Formula & Space group & Functional & Result \\
\hline
Tl3Y2BiS6 & C2/m & r2SCAN+rVV10 & convex hull distance ΔE$_{hull}$ 0.0 meV atom⁻¹; cohesion energy 4.39 eV per atom; density 6.32 g cm⁻³; formation enthalpy with spin-orbit coupling -1.258 eV per atom \\
Sr$_{4}$SiP$_{4}$ & P-43n, No. 218 & r2SCAN+rVV10 & convex hull distance ΔE$_{hull}$ 0.0 meV atom⁻¹; cohesion energy 4.21 eV per atom; density 3.50 g cm⁻³ \\